First-principles data

Formula	Symmetry	Functional	Result
La₂NiSb	Pnma	SevenNet-0 (machine-learned potential)	cell volume 442.6 Å³; number of atoms in the cell 16
SrTiO3	P21/m	DFT (PBEsol)	cell volume (Z = 2) 161.2 Å³; volume per atom 16.12 Å³
V₆PdSn	P3	PET-OMAD-S (machine-learned potential)	cell volume (Z = 3) 336.7 Å³
Hf₂GeSiO₈	Cmm2	hybrid DFT (HSE06)	cell volume 248.8 Å³; number of formula units Z 2; volume per atom 10.37 Å³
CaIrPd	Imma	HISS	cell volume (12 atoms) 219.4 Å³; volume per atom 18.28 Å³
InZrSbO₆	P2₁	r2SCAN+rVV10	cell volume (Z = 4) 444.6 Å³
Cu₂ZnGeSe₄	C2	DFT (PBEsol)	cell volume 344.0 Å³; number of formula units Z 2
Zr2ReAg	P4/mmm	DFT (r2SCAN)	cell volume 76.60 Å³; number of formula units Z 1
AlInO₃	R3c	MACE-MPA-0 (machine-learned potential)	cell volume (hexagonal axes) 316.6 Å³; number of formula units Z 6
InGaAsSb	Pmm2	DFT (PBE)	cell volume 119.4 Å³; number of formula units Z 1; volume per atom 29.85 Å³
BaAg₄Ge₂	Cmmm	DFT (r2SCAN)	cell volume (Z = 2) 300.9 Å³
inverse perovskite Sr₃NSb	-	DFT (LDA)	cell volume 130.4 Å³; number of formula units Z 1
La3LuCo4Si4	I4mm	DFT (r2SCAN)	cell volume 469.7 Å³; number of atoms in the cell 24
Li₃PS₂Se₂	P-42₁m	SevenNet-l3i5 (machine-learned potential)	cell volume (16 atoms) 348.8 Å³
AlSe	R-3m	DFT (LDA)	cell volume (hexagonal axes) 287.4 Å³; number of formula units Z 6
SrCaTiGeO₆	I-4	hybrid DFT (HSE06)	cell volume 221.0 Å³; number of formula units Z 2
YInAl₂As₄	P4/mmm	DFT (r2SCAN)	cell volume (Z = 1) 171.9 Å³
La2NiTcO6	P21/c	DFT (r2SCAN)	cell volume (20 atoms) 248.2 Å³
Cs₂RbKI₄	Cmmm	DFT (PBEsol)	cell volume 821.1 Å³; number of formula units Z 2
Cs₆PtSeI₂	P4/nmm	r2SCAN+rVV10	cell volume (20 atoms) 929.4 Å³
KNbSe₂	P6₃/mmc	revPBE0	cell volume (8 atoms) 183.4 Å³
ScPd₆Ge₂	P-62m	hybrid DFT (HSE06)	cell volume (Z = 1) 138.7 Å³; volume per atom 15.41 Å³
Sr₂HfZrO₆	I4/m	DFT (PBEsol)	cell volume 271.8 Å³; number of atoms in the cell 20; volume per atom 13.59 Å³
Mg4V2O9	P-3c1	DFT (r2SCAN)	cell volume (30 atoms) 297.3 Å³
YMo₂Fe₅Co₅	P-1	DFT (r2SCAN)	cell volume (Z = 1) 172.5 Å³; volume per atom 13.27 Å³
Zr₃Ge	I-4	DFT (r2SCAN)	cell volume (Z = 8) 677.1 Å³
HoP₃O₉	Cc	DFT (r2SCAN)	cell volume 758.2 Å³; number of atoms in the cell 52
KCrSn3O8	Cm	PBE+U	cell volume (Z = 2) 356.2 Å³
GaAlNSb	R3m	DFT (PBE)	cell volume (hexagonal axes) 235.9 Å³; number of atoms in the cell 12
BeCdZn₂S₄	I-42m	DFT (PBEsol)	cell volume 302.6 Å³; number of formula units Z 2
LaYPtRh	Amm2	hybrid DFT (HSE06)	cell volume (8 atoms) 183.4 Å³
Rb₄Mg₂IClBr₆	C2/m	DFT (r2SCAN)	cell volume 982.8 Å³; number of formula units Z 2